Calculated properties

According to r2SCAN+U, manganese rhodium oxide (MnRhO4) (P21/c) (remark: the magnetic order is undecided) has a net magnetic moment of 0.3 μB per atom.

At the r2SCAN+U level, 2H-silver nickelate (P63/mmc) shows a net magnetic moment of 0.2 μB per atom.

At the DFT (r2SCAN) level, ScHfFe2 (Fm-3m) shows a net magnetic moment of 0.0 μB per atom.

At the r2SCAN+U level, copper nickel oxide (Cu2NiO3) (P-1) shows a net magnetic moment of 0.0 μB per atom.

According to DFT (r2SCAN), TaWCo6 (P-6m2) has a net magnetic moment of 0.0 μB per atom.

At the HSEsol level, intermetallic Hf2ZrCo3 (P4/mmm) (remark: doubtful) shows a net magnetic moment of 0.5 μB per atom.

According to r2SCAN+rVV10, 1T-VS2 (P-3m1) has a net magnetic moment of 0.3 μB per atom.

According to r2SCAN+rVV10, AgSeCl4 (C2/c) has a net magnetic moment of 0.0 μB per atom.

According to r2SCAN+rVV10, Cu3In2Sb4 (P-42m) has a net magnetic moment of 0.0 μB per atom.

At the r2SCAN+U+rVV10 level, Fe2O(NO3)4 (C2) shows a net magnetic moment of 0.0 μB per atom.

At the r2SCAN+rVV10 level, tungsten aluminum boride (W2AlB2) (P4/mbm) shows a net magnetic moment of 0.0 μB per atom.

At the DFT (r2SCAN) level, barium copper oxide (Ba2Cu3O6) (Fmmm) shows a net magnetic moment of 0.1 μB per atom.

According to rev-vdW-DF2, calcium indium sulfide (Ca2In2S5) (P-3m1) has a net magnetic moment of 0.0 μB per atom.

According to DFT (r2SCAN), potassium silver gallium fluoride (KAgGaF6) (C2) has a net magnetic moment of 0.1 μB per atom.

According to DFT (r2SCAN), barium lead magnesium fluoride (Ba4Pb2Mg11F34) (P-1) has a net magnetic moment of 0.0 μB per atom.

At the r2SCAN+rVV10 level, cobalt palladium telluride (Co3PdTe4) (P-42m) shows a net magnetic moment of 0.0 μB per atom.